At the WC level, HfZr4Cu (space group No. 123) shows a DOS near E_F (about ±0.2 eV) of 1.219 states/eV per atom.
At the SG4 level, BaRhIrSi2 (space group I-4m2) shows a DOS near E_F (about ±0.2 eV) of 0.273 states/eV per atom, a VRH shear modulus G of 62.36 GPa, a Young's modulus (Voigt–Reuss–Hill average) of 149.0 GPa, an elastic constant C11 of 216.2 GPa, an elastic constant C12 of 88.10 GPa and an elastic constant C13 of 49.10 GPa.
According to hybrid DFT (HSE06), LiScZrCoCu2Al3 (space group No. 6) has a DOS near E_F (about ±0.2 eV) of 0.522 states/eV per atom.
At the DFT (r2SCAN) level, CaInN (space group No. 129) shows a DOS near E_F (about ±0.2 eV) of 0.117 states/eV per atom.
At the vdW-DF2 level, HfV2C3 (space group No. 164) shows a DOS near E_F (about ±0.2 eV) of 0.403 states/eV per atom.
At the rev-vdW-DF2 level, MgSn4N5 (space group Immm) shows a DOS near E_F (about ±0.2 eV) of 0.160 states/eV per atom.
According to DFT (r2SCAN), Ti3NiRh2 (space group No. 123) has a DOS near E_F (about ±0.2 eV) of 1.198 states/eV per atom.
At the HSEsol+SOC level, Ta2AuAl (space group Cmm2) shows a DOS near E_F (about ±0.2 eV) of 0.351 states/eV per atom and an average electron speed at the Fermi level of 5.089 10⁵ m/s.